Simulation summary

| Crystal | Space group | Functional | Result |
|---|---|---|---|
| Sn3GeO4 | R3 | DFT-r2SCAN | volume of the unit cell (hexagonal axes, 24 atoms) 413.8 Å³ |
| CdAl2Se4 | Fd-3m | DFT-r2SCAN | volume of the unit cell (Z = 8) 1282 Å³; volume per atom 22.90 Å³ |
| Zn2N | R-3m, rhombohedral | optB88-vdW | volume of the unit cell (hexagonal axes, 9 atoms) 113.3 Å³; volume per atom 12.58 Å³ |
| YFeGe2O7 | C2/m | r2SCAN+U | volume of the unit cell 544.7 Å³; number of atoms in the cell 44 |
| BaThO3 (barium thorate) | Pnma, orthorhombic | DFT-r2SCAN | volume of the unit cell 347.0 Å³; number of atoms in the cell 20 |
| YZr2Ru | Immm, orthorhombic | DFT-r2SCAN | volume of the unit cell 177.0 Å³; number of formula units Z 2 |
| LiAlAs | P-3m1, trigonal | DFT-r2SCAN | volume of the unit cell 117.7 Å³; number of formula units Z 2 |
| AgCoF4 | Cmmm | r2SCAN+U | volume of the unit cell 165.7 Å³; number of formula units Z 2; volume per atom 13.81 Å³ |
| GdTiSi | P4/nmm, tetragonal | r2SCAN+rVV10 | volume of the unit cell 124.9 Å³; number of atoms in the cell 6 |
| rock-salt calcium oxide | - | DFT-r2SCAN | volume of the unit cell 110.0 Å³; number of formula units Z 4; volume per atom 13.75 Å³ |
| LaAl2Ge2 | P-3m1, trigonal | DFT-r2SCAN | volume of the unit cell (5 atoms) 112.4 Å³ |
| HfZrTa2Si2 | Cm, monoclinic | DFT-PBEsol | volume of the unit cell 204.2 Å³; number of formula units Z 2; volume per atom 17.02 Å³ |
| K2Ti2S5 | C2/c | r2SCANh | volume of the unit cell 871.9 Å³; number of formula units Z 4; volume per atom 24.22 Å³ |
| Ac2MgMnS6 | P21/c, monoclinic | DFT-r2SCAN | volume of the unit cell (20 atoms) 443.8 Å³ |
| MgSeO | P213, cubic | DFT-PBEsol | volume of the unit cell 176.1 Å³; number of atoms in the cell 12 |
| CaCdO2 | R-3m, rhombohedral | DFT-r2SCAN | volume of the unit cell (hexagonal axes, Z = 3) 161.5 Å³ |
| Bi5Sb3 | R3m, rhombohedral | DFT-PBE | volume of the unit cell (hexagonal axes, Z = 3) 844.9 Å³ |
| LiGdHg16Be2Se20 | P-4, tetragonal | r2SCAN+rVV10 | volume of the unit cell (40 atoms) 1096 Å³ |
| Sr3Ir(CN)3 | P63/m, hexagonal | DFT-r2SCAN | volume of the unit cell (20 atoms) 370.2 Å³ |
| Be2Zn2Se3S | Cm | DFT-r2SCAN | volume of the unit cell (16 atoms) 304.8 Å³ |
| CsNaBe2Cl6 | P1, triclinic | r2SCAN+rVV10 | volume of the unit cell 514.2 Å³; number of formula units Z 2 |
| CaNi5Se6 | C2/m, monoclinic | DFT-PBEsol | volume of the unit cell (Z = 2) 400.1 Å³ |
| ordered Sc4.5Al1.5N | P-3m1, trigonal | MACE-MPA-0 (machine-learned potential) | volume of the unit cell 262.7 Å³; number of atoms in the cell 14 |
| Li5Al6H4 | R-3m, rhombohedral | r2SCAN+rVV10 | volume of the unit cell (hexagonal axes) 530.1 Å³; number of atoms in the cell 45; volume per atom 11.78 Å³ |
| Mg3Rh2Ir | Cmmm, orthorhombic | PET-OMat-S (machine-learned potential) | volume of the unit cell (Z = 2) 182.4 Å³ |
| Hf6In2N | Fm-3m, cubic | DFT-r2SCAN | volume of the unit cell 701.3 Å³; number of formula units Z 4 |
| Ge3Si4C5 | P3m1, trigonal | DFT-r2SCAN | volume of the unit cell 151.8 Å³; number of atoms in the cell 12 |
| MgV2O6 (magnesium metavanadate) | C2/m, monoclinic | DFT-PBEsol | volume of the unit cell (Z = 2) 237.0 Å³ |
| In4GaAs5 | R3m, rhombohedral | DFT-PBEsol | volume of the unit cell (hexagonal axes) 812.9 Å³; number of formula units Z 3; volume per atom 27.10 Å³ |
| TiWCAs | P63mc, hexagonal | DFT-r2SCAN | volume of the unit cell (8 atoms) 105.7 Å³; volume per atom 13.22 Å³ |
| Sc4SnC2Sb | P-6m2, hexagonal | MACE-MPA-0 (machine-learned potential) | volume of the unit cell (8 atoms) 146.1 Å³ |
| C14H12N2O4 | P-1 | r2SCAN+D3(BJ) | volume of the unit cell 293.1 Å³; number of atoms in the cell 32; volume per atom 9.160 Å³ |